DFT results

formula  space group  case  method  remark  result
SrAs2Se2S2  #1  -  PBEsol  -  cell volume per atom 26.7 Å³/atom
CsBrF2  #166  -  r2SCAN  -  average electron effective mass 1.40 m_0
Tc3SnCu3CaO12  #148  -  r2SCAN+U  -  cell volume per atom 10.7 Å³/atom
NbTiZr  #12  -  r2SCAN  -  optical absorption per unit volume of a small spherical particle in water between 400 and 700 nm 13 μm²/μm³; optical absorption per unit volume of a small spherical particle in water between 700 and 1350 nm 3.9 μm²/μm³
NiRh3  #221  -  PET-OMat-S (machine-learned potential)  -  longitudinal wave velocity of the polycrystalline aggregate 5.800 km s⁻¹; speed of sound (shear waves, polycrystal) 3.169 km s⁻¹; Debye temperature derived from elastic moduli 443.3 K
(110) AlCo3 surface  #225  4.0 Å film  PBEsol+SOC  -  E_surf 2.29 J/m^2
Ga3Ir2NiZr2Hf  #38  -  r2SCAN  metallic, and in good metals electrons carry most of the heat  K/G 2.47; longitudinal wave speed cL 4.82 km s⁻¹; shear wave velocity 2.47 km s⁻¹; average sound velocity 2.77 km s⁻¹; θD 324 K; amorphous limit of the lattice thermal conductivity 0.84 W/(m·K)
In8Ag8SbTe7S7I  #1  -  HSEsol  -  cell volume per atom 28.8 Å³/atom
Cd4NaP3  #166  -  r2SCAN shifted to the HSE06 gap  -  n(E ⊥ c) at 589 nm 4.22; c-axis refractive index at 589 nm 4.19
PdPt4MgSb  #123  -1.5% biaxial strain in the (001) plane  PBEsol  -  cell volume per atom 16.4 Å³/atom
MoZrS4  #6  +3% biaxial strain in the (001) plane, other dimensions held  GFN1-xTB (tight binding)  doubtful: it relaxed to a cell whose proportions differ from the given one's by over 8%  frequency of the lowest Γ-point optical mode (negative values denote imaginary frequencies) 93.70 cm^-1
1T-ZrTe2  P-3m1  Sn substituting for Zr, 1 in 9  HSE06  doubtful: it includes the strain energy of another functional's geometry  substitution energy E_sub 3.30 eV
GaBaSbS4  #11  -  r2SCAN+rVV10  -  K/G 2.17; longitudinal wave speed cL 2.86 km s⁻¹; shear wave velocity 1.53 km s⁻¹; average sound velocity 1.71 km s⁻¹; θD 170 K; amorphous limit of the lattice thermal conductivity 0.37 W/(m·K)
Al2Ga2YCa  #164  -  r2SCAN  -  dNN(Ga–Al) 2.47 Å; dNN(Y–Ga) 3.18 Å; dNN(Ca–Al) 3.35 Å
OsErB4  #55  -  r2SCAN  4f levels left out  calculated band gap in the presence of spin-orbit coupling 0.00 eV
Cr2NiAg2Se6  #12  -  r2SCAN  -  average frequency weighted by the Ag partial VDOS 65 cm^-1; average frequency weighted by the Ni partial VDOS 223 cm^-1; average frequency weighted by the Cr partial VDOS 212 cm^-1; average frequency weighted by the Se partial VDOS 141 cm^-1
In2Sn2Te5  C2/m  -  r2SCAN+rVV10  -  E(VB) − E(VB−1) 1.02 eV
Heusler SnNbCo2  -  -  r2SCAN  -  upper limit of the phonon spectrum 245 cm^-1; centroid of the phonon DOS 173 cm^-1; θD (from mean phonon frequency) 331 K; width of the largest phonon bandgap 0 cm^-1; zero-point vibrational energy (ZPVE) 32.1 meV atom⁻¹; constant-volume specific heat (Cv, 298 K) 0.285 J/(g K)
BaHfSi3O9  P-6c2  at 600 K  r2SCAN  -  frequency at 50% cumulative lattice thermal conductivity for 100 nm grains 62 cm^-1; frequency at 90% cumulative lattice thermal conductivity for 100 nm grains 415 cm^-1
MnCsCl3  #166  -  r2SCAN+U+rVV10  -  average electron effective mass 9.20 m_0
MgCd2Zn3Se6  Cm  -  HSE06  -  calculated band gap 2.01 eV
Nb4Li2O11  #12  n-type carriers  r2SCAN with spin–orbit coupling  -  Seebeck coefficient (1e+18 cm⁻³ doping, 900 K) -705 uV/K; Seebeck coefficient (1e+19 cm⁻³ doping, 900 K) -506 uV/K; Seebeck coefficient (1e+20 cm⁻³ doping, 900 K) -308 uV/K; Seebeck coefficient (1e+21 cm⁻³ doping, 900 K) -106 uV/K
LaB2O4Cl  #2  at 600 K  r2SCAN  -  κ_lat (a axis) 5.3 W/(m·K); b-direction phonon thermal conductivity kph 1.8 W/(m·K); κph ∥ c 1.0 W/(m·K)
(110) AlRhFeTi surface  #216  terminated by AlRhFeTi over AlRhFeTi  r2SCAN  -  outward shift δz of outer Ti atoms with respect to mid-slab -0.01 Å; outward shift δz of outer Fe atoms with respect to mid-slab -0.14 Å; outward shift δz of outer Rh atoms with respect to mid-slab -0.08 Å; outward shift δz of outer Al atoms with respect to mid-slab 0.09 Å